Simulation summary

At the r2SCAN+U level, rhombohedral Ba$_{4}$Mn$_{3}$O$_{12}$Ti (R$\bar{3}$m, #166) shows a bulk elastic modulus of 136 GPa.

According to DFT-r2SCAN, orthorhombic CoMn$_{3}$V$_{4}$ (Pmmm, #47) has a volume of 12.7 A^3/atom.

According to DFT-r2SCAN, CuGa2AsS2 (I-4m2) has a Cu-projected ⟨ω$_{ph}$⟩ of 113 cm-1, a Ga-projected ⟨ω$_{ph}$⟩ of 178 cm-1, an As-projected ⟨ω$_{ph}$⟩ of 197 cm-1 and a S-projected ⟨ω$_{ph}$⟩ of 267 cm-1.

According to DFT-r2SCAN, cubic CuPdRhSb (F$\bar{4}$3m, #216) has a DOS at E$_{F}$ with SOC of 0.56 per eV per atom.

At the PET-OMat-S (machine-learned potential) level, AgNiI4 (C2) (remark: doubtful) shows a θ$_{D}$ from the mean sound velocity of 85.87 K.

According to r2SCAN+rVV10, CsCl-type thulium monoantimonide has a Tm 5d PDOS at E$_{F}$ (states/eV/Tm atom) of 0.47, a Sb 5s PDOS at E$_{F}$ (states/eV/Sb atom) of 0.011 and a Sb 5p PDOS at E$_{F}$ (states/eV/Sb atom) of 0.34.

According to r2SCAN+rVV10, a-Si$_{0.93}$Ca$_{0.07}$O$_{0.75}$N$_{0.78}$ (remark: a learned potential made the glass; this method failed its lab check; its conductivities tend to be low) has an AF thermal conductivity at 600 K of 1.33 W m-1 K-1.

According to DFT (LDA), tetragonal Au$_{8}$ScTa (P4/m, #83) has a near-Fermi-level density of states (DOS, window half-width ≈ 0.2 eV) of 0.337 states/eV per atom.